First-principles data

We ran HSE06 on C14H10N2O5Zn in P2/c and found that its calculated band gap is 2.87 eV.
We ran PBEsol+D3 on AlGaIn5N7 in R3m and found that its calculated band gap is 0.60 eV.
When C16H16N2O in P-1 is calculated with HSE06, the calculated band gap is 2.99 eV.
We ran WC on ordered CdSe0.25Te0.75 in Cmmm and found that its calculated band gap is 0.00 eV.